{"compound": "HfN/HfO2 (2.2 nm)/SiO2 (0.7 nm) with 3 C in the oxygen plane", "method": "Tsu-Esaki tunnelling with the PBEsol/HSE06 barrier and PBEsol band mass", "log₁₀ of the gate dielectric leakage [A/cm²]": -5.40}
{"compound": "tetragonal SrRh2B2", "space_group": "I4/mmm", "method": "r2SCAN", "ΔH_f [eV/atom]": -0.61}
{"compound": "cubic PtCdIn", "space_group": "F-43m", "method": "r2SCAN", "total solar absorptance of a smooth, flat surface [%]": 22, "plasmonic quality factor −ε_1/ε_2 at 633 nm": 2.53, "reflectance at 633 nm [%]": 85, "visible light transmission (VLT) at 10 nm film thickness [%]": 44, "difference in %R between polarizations (λ = 633 nm) [points]": 0, "second-largest principal plasma energy ħω_p as a fraction of the largest": 1}
{"compound": "Li4RuIrO6", "space_group": "C2", "system": "+2.4% biaxial strain in the (010) plane", "method": "HSE06", "max. atomic spin moment m_s [μB]": 1.993}
{"compound": "tetragonal Al2AsP", "space_group": "P-4m2", "method": "B3LYP", "computed VBM–CBM gap [eV]": 2.74}
{"compound": "Tl5Nb2S4Br9", "space_group": "Immm", "method": "r2SCAN+rVV10", "D_calc [g/cm3]": 5.96, "ΔE vs. competing phases [meV per atom]": 4, "atomization energy per atom [eV/atom]": 3.53}
{"compound": "orthorhombic KBaNbO4", "space_group": "Pna21", "method": "r2SCAN", "magnetic moment [μ_B/atom]": 0.00}
{"compound": "trigonal BaMg5Sb4", "space_group": "P-3m1", "method": "HSE06", "computed VBM–CBM gap [eV]": 0.82}